Computed values

Calculations on BaVNiP2 in I-4m2, tetragonal ((110) biaxial strain, ε = +1.6%) with r2SCAN meta-GGA yield a lowest q = 0 optical phonon frequency ν_opt (minus sign if imaginary) of 73.16 cm⁻¹.